Ag4SnSiS6 (space group Cm)
functional: r2SCAN
unit cell volume (24 atoms): 546.0 Å³

FePt2Au (space group P4/mmm)
functional: PBEsol
remark: not the ground state
unit cell volume: 59.40 Å³
number of formula units Z: 1
volume per atom: 14.85 Å³

uranium nitride (UN) (space group Fm-3m)
functional: B3LYP
unit cell volume (8 atoms): 125.4 Å³
volume per atom: 15.68 Å³

Ag5SeF2 (space group Cm)
functional: r2SCAN
unit cell volume: 270.9 Å³
number of formula units Z: 2

cadmium iodide (CdI2) (space group Ibam)
functional: HSE06+D3
unit cell volume: 454.0 Å³
number of atoms in the cell: 12

Cs4Ca2TeS3 (space group Cm)
functional: PBEsol
unit cell volume: 787.0 Å³
number of formula units Z: 2
volume per atom: 39.35 Å³

SrRh2Ga2 (space group I4/mmm)
functional: r2SCAN
unit cell volume (10 atoms): 192.4 Å³

AlNi2 (space group I4/mmm)
functional: HSE06
unit cell volume (Z = 2): 67.63 Å³